Calculated properties

Fe5Al6 (Immm, no. 71), under biaxial strain of -1% in the (010) plane | PET-OMat-S (machine-learned potential) | mean atomic volume 12.8 Å³/atom
ZrCrSb (Pnma, no. 62), uniaxial strain ε = -0.8% along [010] | SevenNet-l3i5 (machine-learned potential) | mean atomic volume 19.2 Å³/atom
TiCu5Sn2 (P4/mmm, no. 123) | DFT (r2SCAN) | mean atomic volume 14.6 Å³/atom
La2Fe2Si2C (C2/m) | DFT (r2SCAN) | mean atomic volume 18.3 Å³/atom